DFT results

Within r²SCAN+rVV10, Ba(IO3)2 [P-3] is found to have a cell volume of 159.5 Å³ and a number of formula units Z of 1.
CsRbCd2Sb2 [P4mm] was studied in DFT-PBEsol, where its cell volume equals 206.6 Å³, its number of formula units Z equals 1 and its volume per atom equals 34.44 Å³.